DFT results

[r2SCAN] Pd3Si (Pnma): bulk modulus = 175 GPa